DFT results

AgAlCl4 (space group Cmmm)
functional: r2SCAN
magnetic moment per formula unit: 0.00 μB

Cd3AsCl3 (space group Pm)
functional: r2SCAN+rVV10
magnetic moment per formula unit: 0.00 μB